{"formula": "KAlS2", "sg": "I-42d", "xc": "rev-vdW-DF2", "unit cell volume (16 atoms) [Å³]": 395.6}
{"formula": "Ni₁₁Mg", "sg": "#123", "xc": "r2SCAN", "cell volume V [Å³]": 131.0, "number of atoms in the cell": 12}
{"formula": "LiTiON", "sg": "P-3m1", "xc": "r2SCAN+rVV10", "cell volume (Z = 2) [Å³]": 83.36, "volume per atom [Å³]": 10.42}
{"formula": "ReWP₂", "sg": "#25", "xc": "PET-OMAD-S (machine-learned potential)", "unit cell volume (4 atoms) [Å³]": 56.33, "volume per atom [Å³]": 14.08}
{"formula": "ThCs₂Br₆", "sg": "#225", "xc": "r2SCAN+rVV10", "unit cell volume (36 atoms) [Å³]": 1377, "volume per atom [Å³]": 38.24}
{"formula": "CuLiSe", "sg": "#216", "xc": "PET-OMat-S (machine-learned potential)", "cell volume [Å³]": 198.5, "number of atoms in the cell": 12, "volume per atom [Å³]": 16.55}
{"formula": "CrMnCuO₄", "sg": "#74", "xc": "r2SCAN+U", "cell volume V (28 atoms) [Å³]": 288.4}
{"formula": "IrPuSrO₆", "sg": "#163", "xc": "r2SCAN", "unit cell volume (Z = 2) [Å³]": 272.9, "volume per atom [Å³]": 15.16}
{"formula": "ZnMgNa₂As₂", "sg": "#115", "xc": "BLYP+D3", "unit cell volume (6 atoms) [Å³]": 129.1}
{"formula": "Al₂NP", "sg": "#160", "xc": "PBEsol", "unit-cell volume (hexagonal axes) [Å³]": 179.3, "number of atoms in the cell": 12, "volume per atom [Å³]": 14.94}
{"formula": "PtFe₃", "sg": "#71", "xc": "EAM (force field)", "unit cell volume (8 atoms) [Å³]": 92.44, "volume per atom [Å³]": 11.55}
{"formula": "C₁₂H₁₃NO₃S", "sg": "#4", "xc": "r2SCAN+rVV10", "conventional cell volume [Å³]": 589.2, "number of formula units Z": 2}